DFT results

Formula & Symmetry & Method & Bulk over shear modulus & Longitudinal sound speed [km/s] & Transverse sound speed [km/s] & Mean sound speed [km/s] & Debye temperature [K] & Minimum lattice thermal conductivity [W/(m K)] \\
\hline
orthorhombic NiCrO$_{4}$ & Cmcm, no. 63 & r2SCAN+U & 1.58 & 6.12 & 3.58 & 3.97 & 523 & 1.4 \\
monoclinic CuNiF$_{4}$ & Pc, no. 7 & r2SCAN+U & 2.96 & 5.45 & 2.63 & 2.96 & 395 & 1.2 \\
orthorhombic CsGdZnTe$_{3}$ & Cmcm, no. 63 & r2SCAN+rVV10 & 1.59 & 2.69 & 1.57 & 1.74 & 157 & 0.30 \\
triclinic C$_{15}$H$_{22}$AlNO & P-1, no. 2 & r2SCAN+rVV10 & 2.54 & 3.71 & 1.88 & 2.11 & 304 & 0.97 \\